Simulation summary

Within r2SCAN, rhombohedral cesium lead fluoride (Cs6PbF8) in R-3 is found to have a volume of the conventional unit cell (hexagonal axes, Z = 3) of 1132 Å³.
TiSiO4 in Cmmm was studied in PBEsol, where its volume of the conventional unit cell (12 atoms) equals 109.3 Å³ and its volume per atom equals 9.107 Å³.
AgVSe2 in Cm was studied in r2SCAN+rVV10, where its volume of the conventional unit cell (8 atoms) equals 167.3 Å³.
monoclinic lanthanum tantalum niobium oxide (La2TaNbO8) in C2 was studied in PBEsol, where its volume of the conventional unit cell equals 323.9 Å³ and its number of atoms in the cell equals 24.
Within HSE06, triclinic CaAg2SiSe3S in P1 is found to have a volume of the conventional unit cell (8 atoms) of 197.0 Å³.
triclinic hafnium tin oxide (Hf3SnO8) in P-1 was studied in r2SCAN, where its volume of the conventional unit cell (Z = 2) equals 279.1 Å³.
cubic potassium barium hafnium oxide (KBaHf2O6) in Fm-3m was studied in PBEsol, where its volume of the conventional unit cell (Z = 4) equals 571.7 Å³.
Within r2SCAN, Zr2WC2 in P4/mbm is found to have a volume of the conventional unit cell of 129.9 Å³ and a number of atoms in the cell of 10.
Within PBEsol, orthorhombic cadmium monosulfide (CdS) in Cmc21 is found to have a volume of the conventional unit cell of 198.6 Å³, a number of formula units Z of 4 and a volume per atom of 24.82 Å³.
orthorhombic titanium ruthenium silicide (TiRuSi) in Pnma was studied in HSE12s, where its volume of the conventional unit cell (12 atoms) equals 170.0 Å³.
orthorhombic Cs(H2S)(SeH) in Pnma was studied in HSE06, where its volume of the conventional unit cell (Z = 4) equals 585.6 Å³.
monoclinic intermetallic AgCu2Al3 in P2/m was studied in r2SCAN, where its volume of the conventional unit cell equals 85.56 Å³ and its number of atoms in the cell equals 6.
Within PBEsol+D3(BJ), trigonal gallium aluminum antimonide (GaAlSb2) in P3m1 is found to have a volume of the conventional unit cell of 111.6 Å³ and a number of formula units Z of 1.
Within optPBE-vdW, trigonal intermetallic SrLaAg2Pb2 in P-3m1 is found to have a volume of the conventional unit cell of 175.4 Å³, a number of formula units Z of 1 and a volume per atom of 29.24 Å³.
Within PBE, orthorhombic cobalt monoboride (CoB) in Pnma is found to have a volume of the conventional unit cell of 62.22 Å³ and a number of atoms in the cell of 8.
Within PET-OMat-S (machine-learned potential), GaAl7N8 in Cmmm is found to have a volume of the conventional unit cell of 274.8 Å³ and a number of atoms in the cell of 32.
tetragonal LaHgPO in P4/nmm was studied in HSE06, where its volume of the conventional unit cell equals 159.2 Å³, its number of formula units Z equals 2 and its volume per atom equals 19.90 Å³.
monoclinic BaCuSbTe3 in P21/m was studied in MACE-MPA-0 (machine-learned potential), where its volume of the conventional unit cell equals 407.1 Å³ and its number of formula units Z equals 2.
alpha-mercury(II) chromate was studied in r2SCAN, where its volume of the conventional unit cell (Z = 4) equals 347.0 Å³.
LiCuHf4S8 in F-43m was studied in SevenNet-l3i5 (machine-learned potential), where its volume of the conventional unit cell equals 1134 Å³ and its number of formula units Z equals 4.
WGeSiO6 in P2 was studied in PBE, where its volume of the conventional unit cell equals 169.1 Å³ and its number of atoms in the cell equals 9.
tetragonal titanium molybdenum zinc germanide (Ti4Mo2ZnGe) in P4/mmm was studied in r2SCAN, where its volume of the conventional unit cell (Z = 1) equals 123.4 Å³.
Sn2Si4GeC in Pm was studied in r2SCAN, where its volume of the conventional unit cell equals 167.1 Å³ and its number of formula units Z equals 1.
Within PBE, tetragonal indium gallium nitride (In5Ga3N8) in P-4 is found to have a volume of the conventional unit cell of 229.3 Å³, a number of formula units Z of 1 and a volume per atom of 14.33 Å³.
orthorhombic intermetallic Mo2MnVPt4 in Cmmm was studied in PET-OMat-S (machine-learned potential), where its volume of the conventional unit cell (16 atoms) equals 235.4 Å³.
Within PBEsol, Nb2Rh2In in I4/mmm is found to have a volume of the conventional unit cell of 165.2 Å³, a number of atoms in the cell of 10 and a volume per atom of 16.52 Å³.
tetragonal beryllium monoxide (BeO) in I4/m was studied in r2SCAN, where its volume of the conventional unit cell equals 127.2 Å³ and its number of atoms in the cell equals 16.
Within r2SCAN+rVV10, monoclinic platinum tin oxide (PtSnO) in P21 is found to have a volume of the conventional unit cell (48 atoms) of 723.4 Å³ and a volume per atom of 15.07 Å³.
tetragonal intermetallic Pt4Pd6LiAu in I4/mmm was studied in HSE06, where its volume of the conventional unit cell equals 359.3 Å³ and its number of formula units Z equals 2.
monoclinic SrTeF6 in C2/m was studied in SevenNet-l3i5 (machine-learned potential) (remark: doubtful), where its volume of the conventional unit cell equals 373.7 Å³ and its number of formula units Z equals 2.
Within r2SCAN+U, Cs4Co3O8 in P-4 is found to have a volume of the conventional unit cell (Z = 1) of 300.0 Å³.
monoclinic lanthanum magnesium arsenide (LaMg2As2) in C2/m was studied in PBEsol, where its volume of the conventional unit cell (Z = 2) equals 235.7 Å³.